Calculated properties

[r2SCAN meta-GGA] PdBe2 (Fddd): volume = 10.3 Å³ per atom
[r2SCAN meta-GGA] cubic MnRhTe (F-43m, No. 216): volume = 19.3 Å³ per atom
[DFT (PBE)] cubic Zr3TiNi4Sn4 (P-43m, No. 215): bulk modulus = 123 GPa
[EAM (force field)] hexagonal NiAl3 (P-6m2, No. 187) (remark: doubtful: it relaxed to a cell whose proportions differ from the given one's by over 8%): volume = 15.4 Å³ per atom
[r2SCAN meta-GGA] tetragonal Na4HgIn2Ga (P-4m2, No. 115): net moment = 0.00 μB per atom
[r²SCAN, averaged at 300 K] rhombohedral CsSnAs3O6 (R3, No. 146): mean hole mass = 1.48 mₑ
[r2SCAN meta-GGA] Ca7Tl3N2 (Cmmm): plasma energy in r2SCAN = 3.30 eV, resistivity at 300 K of a square wire 8 nm wide in r2SCAN = 24.5 μΩ cm, phonon-limited resistivity at 77 K by Ziman's formula in r2SCAN = 7.52 μΩ cm, rise of the phonon-limited resistivity with temperature at 300 K = 0.35 % per K, Drude lifetime of the electrons at 300 K in r2SCAN = 12.3 fs, ratio of the highest to the lowest resistivity by direction in r2SCAN = 4.7
[HSE06 hybrid DFT] CoRhI6 (R3): calculated least direct gap = 1.96 eV
[r2SCAN meta-GGA] Ti3Sb (Cmme): largest atomic moment = 1.05 μB, magnetisation = 0.00 T, size of the spin polarisation at Fermi level = 0.0 %, lead of parallel spins over the best other order = -21 meV per magnetic atom
[r2SCAN meta-GGA] trigonal Co7Pt (P-3m1, No. 164): density = 11.08 g/cm³, energy above competing phases = 43 meV/atom, cohesive energy = 4.86 eV/atom, states at Fermi level = 0.74 per eV per atom
[DFT (PBE)] cubic Cs2AgBiBr6: volume = 37.8 Å³ per atom
[DFT (PBE)] tetragonal ordered Hg0.5Zn0.5Te (P-4m2, No. 115), uniaxial strain ε = -2.25% along [110] (remark: without LO-TO splitting): top optical phonon = 162 cm⁻¹
[PET-MAD corrected by r²SCAN, by classical dynamics] monoclinic Li2SeO4·H2O (P2_1, No. 4) (remark: an upper limit): log10 of Li's tracer diffusion coefficient (or its upper limit) at 600 K with 2% of its sites empty, in dynamics under a potential corrected by DFT = -6.67 cm²/s, log ionic conductivity of Li (or its upper limit) at 600 K with 2% of its sites empty = -1.96 log₁₀ of S/cm
[PET-OMat-S (machine-learned potential)] GaAlN2 (P4/mmm), -1% uniaxial strain along [001]: lowest optical phonon at the zone centre (negative if imaginary) = 216.8 cm⁻¹, mean lattice thermal conductivity at 300 K = 19.55 W/(m K), lattice thermal conductivity across the c axis at 300 K = 21.40 W/(m K), lattice thermal conductivity along the c axis at 300 K = 15.83 W/(m K), mean lattice thermal conductivity at 300 K with a single isotope of each element = 19.67 W/(m K)
[r²SCAN+rVV10] monoclinic HfGeAs2Te6 (Cm, No. 8): density = 6.43 g/cm³, energy above competing phases = 35 meV/atom, cohesive energy = 3.48 eV/atom
[DFT (PBE)] cubic LaN (Fm-3m, No. 225), in the unit cell of InN: mean distance to the nearest neighbour = 2.354 Å, mean distance from the La site to its 6 nearest neighbours = 2.354 Å